ScCu2Si2 [I4/mmm, #139]; r2SCAN meta-GGA; volume of the conventional unit cell: 144.7 Å³; number of formula units Z: 2
tetragonal TlInTe2 [I4/mcm]; PBE0; unit cell volume: 543.5 Å³; number of atoms in the cell: 16
Lu3O4F [Cmc21, #36]; r2SCAN meta-GGA; unit cell volume: 453.8 Å³; number of atoms in the cell: 32
V2RhPd [P4/mmm]; r2SCAN meta-GGA; volume of the conventional unit cell (Z = 1): 54.58 Å³; volume per atom: 13.65 Å³